Simulation summary

MVS predicts that Ca2CrO4 in I4/mmm (remark: another spin order may be lower) has a total spin moment of 2.00 μB per formula unit.